L10 VIr (P4/mmm), As substituting for V, 1 in 16
functional: PET-OMAD-S (machine-learned potential)
remark: doubtful
substitution energy: 0.88 eV

Ti$_{2}$Sn (P6$_{3}$/mmc, no. 194), Bi on the Ti site (11-fold site), 1 in 24
functional: DFT-r2SCAN
substitution energy: 3.21 eV

Pt5NiAs (Pmmm), Pb substituting for As, 1 in 4
functional: optPBE-vdW
remark: doubtful: it includes the strain energy of another functional's geometry
substitution energy: 1.04 eV

chalcopyrite CuBSe$_{2}$, Cl on the Se site, 1 in 16
functional: rMS-RPBEl
remark: doubtful: it includes the strain energy of another functional's geometry
substitution energy: 0.97 eV

PdCu4 (C2/m), Au substituting for Pd, 1 in 6
functional: DFT (LDA)
remark: doubtful: it includes the strain energy of another functional's geometry
substitution energy: 0.26 eV

Ti$_{3}$Ni$_{4}$ (R$\bar{3}$, no. 148), Bi on the Ti site, 1 in 12
functional: BEEF-vdW
remark: doubtful: it includes the strain energy of another functional's geometry
substitution energy: 1.45 eV

Ga6N3P2As (C222), S substituting for P, 1 in 4
functional: r2SCAN+D4
remark: doubtful: it includes the strain energy of another functional's geometry
substitution energy: 0.20 eV

Ga$_{3}$Al$_{3}$PAs$_{5}$ (P1, no. 1), Si on the As site (site 2 of 5), 1 in 10
functional: PET-OMat-S (machine-learned potential)
substitution energy: 1.64 eV

Cu3NbS2Te2 (Cmm2), O substituting for S, 1 in 8
functional: DFT-HSE06
substitution energy: -0.82 eV

TiNbW4N6 (Pmm2), substitutional C impurity at the N site (CN) (site 1 of 4), 1 in every 12 substituted
functional: DFT-HSE06
substitution energy: 0.09 eV

2H delafossite copper aluminum oxide, Mn on the Cu site, 1 in 8
functional: DFT-PBEsol
substitution energy: 0.27 eV

MgCd4SeTe4 (Cm), P substituting for Te (site 3 of 4), 1 in 12
functional: mBEEF
remark: doubtful: it includes the strain energy of another functional's geometry
substitution energy: 2.08 eV